First-principles data

When Cs2NaEuCl6 (Fm-3m) is calculated with PBE, the cell volume (Z = 4) is 1333 Å³.
We ran GFN1-xTB (tight binding) on cubic SnSi2 (Fm-3m) and found that its unit-cell volume is 261.7 Å³ and its number of formula units Z is 4.
We ran HSE06 on monoclinic ordered ZnS0.75Te0.125Se0.125 (Pm) and found that its cell volume is 341.8 Å³ and its number of atoms in the cell is 16.
We ran r2SCAN+U on trigonal CdCo2F6 (P-31m) and found that its cell volume V is 115.0 Å³ and its number of atoms in the cell is 9.
When tetragonal AgInS2 is calculated with PET-MAD-S 1.6 (machine-learned potential), the volume of the unit cell is 393.9 Å³, the number of atoms in the cell is 16 and the volume per atom is 24.62 Å³.
When Cu3Al5 (Cmm2) is calculated with SOGGA, the conventional cell volume is 222.1 Å³ and the number of formula units Z is 2.
We ran r2SCAN+U on tetragonal K3Li2Ti2F11 (P4mm) and found that its conventional cell volume is 918.0 Å³ and its number of formula units Z is 4.
We ran MACE-MPA-0 (machine-learned potential) on tetragonal KTiZr2O6 (P4/mmm) and found that its volume of the conventional unit cell is 141.8 Å³, its number of atoms in the cell is 10 and its volume per atom is 14.18 Å³.
We ran r2SCAN on Ba3SrSn2RuO10 (P4/nmm) and found that its cell volume V (Z = 2) is 488.9 Å³.
When Zr3N2 (R-3m) is calculated with HSE06, the conventional cell volume (hexagonal axes) is 215.6 Å³ and the number of formula units Z is 3.
We ran PBEsol on monoclinic Sc3InN4 (C2/m) and found that its unit cell volume is 184.7 Å³, its number of formula units Z is 2 and its volume per atom is 11.54 Å³.
When orthorhombic BaZn (Cmcm) is calculated with BEEF-vdW, the conventional cell volume (Z = 4) is 291.8 Å³ and the volume per atom is 36.47 Å³.
We ran MACE-MPA-0 (machine-learned potential) on orthorhombic Mo5V3 (Cmmm) and found that its volume of the conventional unit cell is 238.0 Å³ and its number of atoms in the cell is 16.
When 6H-ZnS (P63mc) is calculated with Stillinger-Weber (force field), the unit cell volume is 237.0 Å³, the number of atoms in the cell is 12 and the volume per atom is 19.75 Å³.
We ran rVV10 on trigonal Ge2SbInS5 (P3m1) and found that its unit-cell volume (18 atoms) is 414.3 Å³.
When InGa4As5 (Imm2) is calculated with SevenNet-l3i5 (machine-learned potential), the unit cell volume is 498.1 Å³ and the number of formula units Z is 2.
When tetragonal ordered HgTe0.5S0.5 (P-4m2) is calculated with PBEsol, the unit-cell volume is 119.6 Å³ and the number of atoms in the cell is 4.
We ran PET-OMat-S (machine-learned potential) on monoclinic Al3BN2P2 (Pm) and found that its cell volume V is 106.8 Å³, its number of atoms in the cell is 8 and its volume per atom is 13.35 Å³.
We ran r2SCAN on orthorhombic PdOsO4 (Cmmm) and found that its unit cell volume is 130.9 Å³, its number of formula units Z is 2 and its volume per atom is 10.91 Å³.
We ran r2SCAN+D3(BJ) on triclinic C13H6S12 (P-1) and found that its conventional cell volume is 921.5 Å³ and its number of formula units Z is 2.
We ran optB88-vdW on hexagonal Ta2As (P-62m) and found that its cell volume V (9 atoms) is 153.5 Å³.
When Cu2ZrTe2Se (C2/m) is calculated with HSE06, the cell volume (24 atoms) is 585.6 Å³.
When hexagonal CoNiPt2 (P-6m2) is calculated with r2SCAN+rVV10, the conventional cell volume is 105.7 Å³ and the number of formula units Z is 2.
We ran PET-OMAD-S (machine-learned potential) on InAl5As4Bi2 (P3m1) and found that its cell volume V is 315.8 Å³ and its number of formula units Z is 1.